DFT results

r²SCAN run on Ca1 La1 Pt2 (Amm2) finished: average QTAIM atomic volume of Ca = 13.6 Å^3, average QTAIM atomic volume of La = 21.9 Å^3, average QTAIM atomic volume of Pt = 30.3 Å^3
r²SCAN run on Fe3 Mn1 Si4 (R3) finished: average QTAIM atomic volume of Mn = 10.2 Å^3, average QTAIM atomic volume of Fe = 10.9 Å^3, average QTAIM atomic volume of Si = 11.5 Å^3
r²SCAN run on Ga1 V1 Zn1 (P4/nmm) finished: average QTAIM atomic volume of V = 12.7 Å^3, average QTAIM atomic volume of Zn = 14.8 Å^3, average QTAIM atomic volume of Ga = 16.5 Å^3
r²SCAN run on Mg5 Pt4 Zn4 (I4/m) finished: average QTAIM atomic volume of Mg = 6.3 Å^3, average QTAIM atomic volume of Pt = 32.8 Å^3, average QTAIM atomic volume of Zn = 13.9 Å^3
r²SCAN run on Cr1 V1 W1 (Cmcm) finished: average QTAIM atomic volume of V = 10.5 Å^3, average QTAIM atomic volume of W = 18.1 Å^3, average QTAIM atomic volume of Cr = 11.9 Å^3
r2SCAN+U+rVV10 run on Br6 Co1 Cs2 Pb1 (C2/m) finished: average QTAIM atomic volume of Cs = 40.3 Å^3, average QTAIM atomic volume of Pb = 24.6 Å^3, average QTAIM atomic volume of Co = 11.9 Å^3, average QTAIM atomic volume of Br = 38.3 Å^3
r²SCAN run on Ba2 Ir1 Zn1 (Amm2) finished: average QTAIM atomic volume of Ba = 31.5 Å^3, average QTAIM atomic volume of Ir = 37.5 Å^3, average QTAIM atomic volume of Zn = 25.8 Å^3
r²SCAN run on RuAsTe (P21) finished: average QTAIM atomic volume of Ru = 16.6 Å^3, average QTAIM atomic volume of As = 19.4 Å^3, average QTAIM atomic volume of Te = 23.8 Å^3
r²SCAN run on Al7 La3 Rh4 (C2/m) finished: average QTAIM atomic volume of La = 21.0 Å^3, average QTAIM atomic volume of Rh = 29.7 Å^3, average QTAIM atomic volume of Al = 12.3 Å^3
r²SCAN run on Er1 Nb6 Sn5 (R-3m) finished: average QTAIM atomic volume of Er = 17.2 Å^3, average QTAIM atomic volume of Nb = 17.6 Å^3, average QTAIM atomic volume of Sn = 25.5 Å^3
r²SCAN run on Y2IrPd (P4/mmm) finished: average QTAIM atomic volume of Y = 14.6 Å^3, average QTAIM atomic volume of Ir = 27.5 Å^3, average QTAIM atomic volume of Pd = 26.2 Å^3
r²SCAN run on Cr2C (P-3m1) finished: average QTAIM atomic volume of Cr = 10.5 Å^3, average QTAIM atomic volume of C = 9.4 Å^3
r²SCAN run on Ge1 Hf1 Ni2 (Cmcm) finished: average QTAIM atomic volume of Ni = 13.7 Å^3, average QTAIM atomic volume of Hf = 13.2 Å^3, average QTAIM atomic volume of Ge = 15.4 Å^3
r²SCAN run on In1 Pd2 Sn1 Sr1 (P2_1/m) finished: average QTAIM atomic volume of Sr = 19.8 Å^3, average QTAIM atomic volume of Pd = 24.8 Å^3, average QTAIM atomic volume of In = 23.5 Å^3, average QTAIM atomic volume of Sn = 24.0 Å^3
r²SCAN run on C3 Cr4 Ge3 Mo2 (C2/c) finished: average QTAIM atomic volume of Mo = 12.8 Å^3, average QTAIM atomic volume of Cr = 9.6 Å^3, average QTAIM atomic volume of Ge = 18.0 Å^3, average QTAIM atomic volume of C = 10.2 Å^3
r2SCAN+rVV10 run on Ba1 Mg2 Sb2 (P-3m1) finished: average QTAIM atomic volume of Ba = 29.4 Å^3, average QTAIM atomic volume of Mg = 8.0 Å^3, average QTAIM atomic volume of Sb = 57.7 Å^3